Calculations on monoclinic V3MnO9 (C2/c, No. 15) with HSE yield a max. abs. magnetic moment per Mn atom (within atomic spheres) of 3.29 Bohr magnetons.